{"compound": "Cs2Cu2GeO4", "space_group": "Fddd", "method": "r2SCAN+U", "atomic volume [A^3/atom]": 23.5}
{"compound": "B3N2P", "space_group": "I-4m2", "system": "ε_[100] = +1.5%, uniaxial", "method": "GFN1-xTB (tight binding)", "remark": "without LO-TO splitting", "highest phonon wavenumber at q = 0 (without LO–TO splitting) [cm^-1]": 980}
{"compound": "Ba3Si2P4", "space_group": "C2/c", "method": "r2SCAN+rVV10 shifted to the HSE06 gap", "long-wavelength refractive index": 2.84, "high-frequency dielectric constant": 8.05, "n at 589 nm": 3.39, "Δn(λ → ∞)": 0.139, "589 nm birefringence": 0.091, "optical absorption edge at 1 μm⁻¹ (direct transitions only) [eV]": 1.64}
{"compound": "SrNiCuIn", "space_group": "R3m", "method": "r2SCAN meta-GGA", "enthalpy of formation [eV/atom]": -0.21}
{"compound": "CuB3SeS3", "space_group": "C2/m", "method": "r2SCAN meta-GGA", "BTE-calculated LTC along the a axis at 300 K using r2SCAN [W/mK]": 1.57, "lattice thermal conductivity along the b axis at 300 K (BTE, r2SCAN) [W/mK]": 5.57, "c-axis κ_lat at 300 K from first-principles Boltzmann transport (r²SCAN) [W/mK]": 2.36, "r2SCAN BTE mean free path Λ_50 at 50% thermal conductivity accumulation at 300 K [nm]": 12.4, "directionally averaged lattice thermal conductivity κ_l at 300 K for a monoisotopic composition (Peierls–Boltzmann equation, r2SCAN) [W/mK]": 3.31, "r2SCAN BTE 4ph share of heat-carrying phonon scattering at T = 300 K [%]": 16.9}
{"compound": "CrW2TeO12", "space_group": "P1", "method": "r2SCAN meta-GGA", "m_e* at 10° from b [m₀]": 2.2, "effective electron mass at 10° to the a direction [m₀]": 3.9, "electron effective mass at 7° from c* [m₀]": 18}
{"compound": "SrScPt2", "space_group": "P4/mmm", "method": "r2SCAN meta-GGA", "computed E_g^SOC [eV]": 0.00}
{"compound": "Mg5NiPd2In2", "space_group": "P4/mbm", "method": "r2SCAN meta-GGA", "imaginary part of the interband dielectric function at 3 eV": 8.1, "imaginary part of the interband dielectric function at 5 eV": 3.1}
{"compound": "Ba6Ag5Bi", "space_group": "Immm", "method": "r2SCAN meta-GGA", "free-carrier plasma frequency [eV]": 2.48, "√⟨v_F²⟩ [×10⁵ m/s]": 3.27, "product of electrical resistivity ρ and carrier mean free path λ [×10⁻¹⁶ Ω m²]": 28.5, "lowest Drude plasma frequency [eV]": 2.14, "largest principal value of ω_p [eV]": 2.68, "ρλ product along the best axis [×10⁻¹⁶ Ω m²]": 23.6}
{"compound": "Cr4Se3S3", "space_group": "R3", "system": "300 K", "method": "r2SCAN meta-GGA", "cutoff frequency for 50% of the phonon heat transport [cm^-1]": 62, "cutoff frequency for 90% of the phonon heat transport [cm^-1]": 122}
{"compound": "K4CaU3O12", "space_group": "Im-3m", "system": "electrons", "method": "r2SCAN + spin-orbit coupling", "remark": "The undoped crystal's own electrons and holes change the coefficient by 10 μV/K or more up to 10¹⁸ per cm³ at 900 K, and the second set's often at heavier doping and lower temperature too. Those values hang on the gap, and on giving electrons and holes the same relaxation time. r2SCAN usually makes a gap too narrow; The electrons are so heavy that they may hop rather than move in bands, which the calculation assumes", "S at carrier concentration 1e+18 cm⁻³ and T = 600 K [μV K⁻¹]": -844, "S at carrier concentration 1e+19 cm⁻³ and T = 600 K [μV K⁻¹]": -646, "S at carrier concentration 1e+20 cm⁻³ and T = 600 K [μV K⁻¹]": -448, "S at carrier concentration 1e+21 cm⁻³ and T = 600 K [μV K⁻¹]": -252}
{"compound": "NiV2F12", "space_group": "P-1", "method": "r2SCAN+U+rVV10", "hole effective mass parallel to the layers [m₀]": 9.4, "density of states effective mass of holes [m₀]": 9.1, "effective density of states in the valence band at 300 K [per cm³]": 6.9e+20, "energy separation to the next valence band of the same spin [eV]": 0.01, "ΔE to VB top of opposite spin [eV]": 0.30}
{"compound": "NiCu2P", "space_group": "R3m", "method": "r2SCAN meta-GGA", "reflectance at a wavelength of 450 nm [%]": 44, "reflectance at a wavelength of 550 nm [%]": 50, "reflectance at a wavelength of 633 nm [%]": 58, "reflectance at a wavelength of 650 nm [%]": 59}
{"compound": "cubic LaB6(111) on monoclinic CaGa4O7(110)", "method": "r2SCAN+rVV10 with HSE06 band edges", "remark": "this method failed a lab check: a barrier's change between two metals on one substrate", "E_c − E_F at the interface [eV]": 0.77, "E_F − E_v at the interface [eV]": 3.71}
{"compound": "MgNiGe2", "space_group": "Cmcm", "method": "r2SCAN meta-GGA", "G-modulus [GPa]": 37.3, "elastic modulus (E) [GPa]": 98.8, "Poisson's ratio ν": 0.32, "mass per unit volume [g cm⁻³]": 6.07, "K [GPa]": 92.9, "universal anisotropy index A^U": 0.71}
{"compound": "HfZrSb", "space_group": "I4/mmm", "method": "r2SCAN meta-GGA", "computed energy band gap [eV]": 0.00}